DFT results

crystal & space group & functional & result \\
\hline
B3 Ce1 Cl1 H12 Li1 & I$\bar{4}$3m, #217 & r²SCAN & distance to the convex hull 27 meV per atom; cohesive energy per atom 3.46 eV/atom; calculated density 1.87 g/cm^3 \\
ordered Ge$_{0.5}$Si$_{2.5}$C & I$\bar{4}$, #82 & SevenNet-0 (machine-learned potential) & frequency of the highest optical mode at Γ in the computed cell 637.8 1/cm; excess enthalpy over a mechanical mixture of I$\bar{4}$2m Ge$_3$Si$_5$ and I$\bar{4}$2m C$_3$Si$_5$ 129.1 meV per atom \\